We ran r2SCAN on MgIrAl₅ (#123) and found that its E_hull is 51 meV atom⁻¹, its cohesive energy E_c is 4.21 eV/atom, its DOS at E_F is 0.29 per eV per atom, its bare electronic specific heat coefficient γ is 4.83 mJ/(mol K²), its density ρ is 4.92 g cm⁻³ and its formation energy per atom including spin-orbit coupling is -0.380 eV/atom.

Experiment gives unstrained Pt0.5Ni0.5 (alloy, disordered fcc, Fm-3m) a Sommerfeld coefficient of 12.81 mJ/(mol K²) (polycrystal, disordered, low-temperature specific heat). We ran PBEsol+DMFT on NiPt (Amm2) (+1% uniaxial strain along [001], other dimensions held) and found that its coefficient of the T-linear term in the electronic heat capacity is 23.12 mJ/(mol K²).

We ran r2SCAN on Ag₇As (#225) and found that its E_hull is 69 meV atom⁻¹, its cohesive energy E_c is 2.80 eV/atom, its DOS at E_F is 0.23 per eV per atom, its bare electronic specific heat coefficient γ is 4.32 mJ/(mol K²) and its density ρ is 9.85 g cm⁻³.

We ran r2SCAN on Fe3GeN (P-4m2) and found that its E_hull is 115 meV atom⁻¹, its cohesive energy E_c is 4.52 eV/atom, its DOS at E_F is 0.46 per eV per atom, its bare electronic specific heat coefficient γ is 5.40 mJ/(mol K²) and its density ρ is 7.35 g cm⁻³.